DFT (r2SCAN) run on orthorhombic Cu2SiSe2S (Cmc2_1, #36) finished: directionally averaged hole effective mass (harmonic mean) = 0.676 mₑ
DFT (r2SCAN) run on tetragonal Ta4W3Cr (P4/mmm, #123) finished: unscreened plasma frequency = 6.61 eV, root mean square (RMS) electron velocity on the Fermi surface = 6.08 ×10⁵ m/s, ρλ = 7.57 ×10⁻¹⁶ Ω m², smallest principal plasma frequency = 5.60 eV, maximum plasma frequency = 7.06 eV, ρλ product along the best axis = 6.52 ×10⁻¹⁶ Ω m²